First-principles data

Crystal  Symmetry  System  Method  Cubic anharmonicity of the forces at classical thermal amplitudes as a percentage of the harmonic term  Percentage of the inverse lifetime of heat-carrying phonons due to four-phonon collisions  Tunnelling contribution as a percentage of thermal conductivity
BaSrZn2O2Se2  P3m1, trigonal  temp. 300 K  r²SCAN  22  9  2
alpha-NaFeO2-type SrHfN2  R-3m  at 300 K  r²SCAN  13  14  4
Na2TiCl4  Pbam, orthorhombic  temp. 300 K  r2SCAN+U  26  18  24
KNaZnP2O7  P21/c  at 300 K  r²SCAN  15  27  45
Ba3Mn2ZrO9  P63/mmc  at 600 K  r2SCAN+U  19  9  19
Cu2Cr3TiS8  R-3m  at 600 K  r²SCAN  26  16  7
Cd3TeS2  Fdd2, orthorhombic  temp. 300 K  r2SCAN+rVV10  23  22  7
Ti3SiC2 MAX phase  -  temp. 600 K  r²SCAN  17  6  4